Computed values

ordered Mg0.2Cd0.8Se0.4Te0.6 in R3m | HSE06 hybrid DFT | cell volume V (hexagonal axes, 30 atoms) 971.8 Å³ | volume per atom 32.39 Å³
NaBeTiTe3 in P2_1/m | r2SCAN+rVV10 | cell volume V 313.9 Å³ | number of formula units Z 2
Rh3Zn in P4/mmm | r2SCAN+SOC | cell volume V 54.45 Å³ | number of atoms in the cell 4
Cd2SSe in Pmm2 | Stillinger-Weber (force field) | cell volume V (12 atoms) 314.8 Å³
MnCr2V3O6(OH)6 in P1 | r2SCAN+U+rVV10 | cell volume V 196.1 Å³ | number of atoms in the cell 24
LaCu2In2 in I4/mmm | r2SCAN meta-GGA | cell volume V 213.5 Å³ | number of formula units Z 2 | volume per atom 21.35 Å³
Co2PoO3Cl2 in P2_1/m | r2SCAN+U+rVV10 | cell volume V (16 atoms) 268.3 Å³
Sc3Ru2Ir in P-3m1 | PET-OMat-S (machine-learned potential) | cell volume V (Z = 2) 199.2 Å³ | volume per atom 16.60 Å³